Calculated properties

With DFT (PBE), we obtain for trigonal MnFe$_2$ [P$\bar{3}$m1] a conventional cell volume (Z = 1) of 33.83 Å³.
Calculations on LaMg2Ni2 [I4/mmm] with r2SCAN meta-GGA yield a unit cell volume of 194.9 Å³ and a number of atoms in the cell of 10.